DFT results

At the r2SCAN+rVV10 level, TlGeF3 (P21/m, monoclinic) shows an effective mass of holes in the b direction of 0.80 m_0, a hole eff. mass (19° from [10−1]) of 1.3 m_0 and a hole eff. mass (4° from [101]) of 2.5 m_0.

According to r²SCAN, TaRhPd (Cmcm, orthorhombic) has a worst-axis ρ0λ of 103 ×10⁻¹⁶ Ω m².

According to r2SCAN+rVV10, Ba2GaAsTe5 (Cmc21, orthorhombic) has a cell volume per atom of 34 Å3/atom.

At the r2SCAN with HSE06 band edges level, Sb on As's site in Zn2Si2SbAs3 (C2) (site 4c at 0.25 0.27 0.74, in the growth that favours it most) shows a formation energy (EF = Eg/2) of 0.20 eV.

At the r²SCAN level, MgZn2Ga (P4/mmm, tetragonal) shows a Zn 3d PDOS per atom integrated over occupied states of 10, a centre of gravity of the occupied Zn 3d states with respect to the Fermi energy of -7.76 eV, a Ga 4s PDOS per atom integrated over occupied states of 1.7, a centre of gravity of the occupied Ga 4s states with respect to the Fermi energy of -6.41 eV, a Ga 4p PDOS per atom integrated over occupied states of 3.4 and a centre of gravity of the occupied Ga 4p states with respect to the Fermi energy of -3.39 eV.

At the r²SCAN level, gadolinium titanium niobate (Pna21, orthorhombic) shows a cell volume per atom of 12 Å3/atom.

According to r²SCAN, Ca3NiP2 (Pnma, orthorhombic) has an average partial charge on calcium by Bader partitioning of 1.36 e, an average partial charge on nickel by Bader partitioning of -0.48 e and an average partial charge on phosphorus by Bader partitioning of -1.80 e.

At the r2SCAN+rVV10 level, Pd(110) on top of AgInTe2(110) shows a minimum atom–atom distance between film and substrate of 2.52 Å and an interface dipole potential step ΔV of 0.228 eV.

According to r²SCAN, SrPt4Bi6 (C2/c) has a D(E) averaged from about 0.4 eV below to about 0.4 eV above EF of 0.273 states/eV per atom.

At the r2SCAN+U shifted to the HSE06 gap level, Ca2HoUO6 (R3, rhombohedral) shows a long-wavelength limit of the optical refractive index n∞ of 1.93, an optical permittivity ε_opt of 3.72, an index of refraction at 589 nm of 1.96, a zero-frequency electronic birefringence Δn(0) of 0.016, a birefringence at 589 nm of 0.016 and a V-number of 37.

According to r²SCAN, CaNi9Si3 (C2/m) has an average partial charge on calcium by Bader partitioning of 1.34 e, an average partial charge on nickel by Bader partitioning of -0.23 e and an average partial charge on silicon by Bader partitioning of 0.25 e.

At the r²SCAN level, Sr3CaAu6Ag2 (F222, orthorhombic) (at p = 2 GPa) shows a cell volume per atom of 24 Å3/atom.

According to r2SCAN+U+rVV10 shifted to the HSE06 gap, Ga2TiF6 (C2/m, monoclinic) has a refractive index along the b axis at 589 nm of 1.86, a n(589 nm) at 27° from c of 1.87 and a 589 nm refractive index along an indicatrix axis inclined at 26° to a of 2.11.

According to r2SCAN+rVV10 with HSE06 band edges, a Hf substitutional on La in rock salt lanthanum phosphide (Fm-3m, cubic) (at the allowed chemical potentials that minimize its formation energy) has a formation energy (EF = Eg/2) of 0.31 eV.

According to r2SCAN+rVV10, the (11-20) MgSc2MnO6 surface (R-3, rhombohedral) (5.3 Å thick film) (remark: doubtful: it includes the strain energy of another functional's geometry) has a surface energy of 1.6 J m⁻².

According to r²SCAN, LiYPd2P2 (P-3m1) has a width of the photon-energy range with hyperbolic dispersion of 0.00 eV and a mean interband ε″ (800–2500 nm) of 16.

At the MACE-MPA-0 (machine-learned potential) level, tricopper arsenide (P6322, hexagonal) shows a lowest Γ-point phonon frequency excluding acoustic modes (imaginary reported as negative) of -52.85 cm⁻¹.

According to r²SCAN, Ba2CaPd3O6 (Fmmm, orthorhombic) has a me* along a of 2.0 m_0, a b-axis electron effective mass of 2.8 m_0 and a c-axis electron effective mass of 7.4 m_0.

At the r2SCAN+rVV10 level, ScAlTe3 (Ama2, orthorhombic) (remark: without LO-TO splitting) shows an ω_max(Γ) of 347 cm⁻¹.

According to r²SCAN, BaSr4Ni (C2/c, monoclinic) (remark: metallic, and in good metals electrons carry most of the heat) has a B/G of 1.56, a longitudinal elastic wave velocity (vl) of 2.71 km s⁻¹, a vt of 1.60 km s⁻¹, a mean sound velocity vm of 1.77 km s⁻¹, a Debye temperature θD of 145 K and a κL,min of 0.25 W m-1 K-1.

At the r2SCAN+rVV10 with HSE06 band edges level, a Pt(110) contact to Cu3TaTe4(110) (remark: this method failed a lab check: a barrier's change between two metals on one substrate) shows an electron barrier height of 0.71 eV and a hole barrier height of 0.92 eV.

According to r2SCAN+rVV10, the (102) Ba2O surface (P4/nmm, tetragonal) has a surface energy of 0.4 J m⁻².

According to SevenNet-l3i5 (machine-learned potential), PdNi6In3Sn2 (P-3m1, trigonal) has a Voigt–Reuss–Hill shear modulus of 14.82 GPa, an E_Hill of 42.72 GPa, a c11 of 155.1 GPa, a c12 of 128.2 GPa, a c13 of 93.74 GPa and a c33 of 160.3 GPa.

According to SevenNet-l3i5 (machine-learned potential), Ag3SO4F (P-43m) (-1% uniaxial strain along [110]) has a lowest Γ-point phonon frequency excluding acoustic modes (imaginary reported as negative) of 36.26 cm⁻¹.

At the r²SCAN level, TaFeP2 (Pnma, orthorhombic) shows a worst-axis ρ0λ of 44.6 ×10⁻¹⁶ Ω m² and a degree of transport spin polarisation of 8 %.

According to PET-OMat-S (machine-learned potential), PuCo3C (Pm-3m, cubic) (remark: without LO-TO splitting) has an ω_max(Γ) of 489 cm⁻¹.

According to r²SCAN, Ac3Ga5SnO14 (P321, trigonal) has an average electron effective mass of 0.35 m_0.

According to r²SCAN, a C substitutional on S adjacent to a Re substitutional on W in tungstenite (tungsten disulfide) (P63/mmc, hexagonal) (remark: at or just beyond a band edge in HSE06) has a charge-state transition level (+/0) referenced to the VBM of -0.13 eV.

At the r²SCAN level, Pr2SbO5F (P21/c, monoclinic) shows an incompressibility of 154 GPa.

According to r²SCAN, VRuIr2 (P4/mmm, tetragonal) (remark: metallic, and in good metals electrons carry most of the heat) has a B/G of 1.70, a longitudinal elastic wave velocity (vl) of 6.05 km s⁻¹, a vt of 3.48 km s⁻¹, a mean sound velocity vm of 3.86 km s⁻¹, a Debye temperature θD of 481 K and a κL,min of 1.3 W m-1 K-1.

According to r²SCAN, CaZr2Zn6 (P6/mmm, hexagonal) has an elastic stiffness constant C11 of 189 GPa, an elastic stiffness constant C12 of 42.9 GPa, an elastic stiffness constant C13 of 55.8 GPa, an elastic stiffness constant C33 of 122 GPa and an elastic stiffness constant C44 of 53.6 GPa.

At the HSE level, Sb2SiTe4 (R-3m, rhombohedral) shows a calculated lowest direct bandgap of 0.28 eV.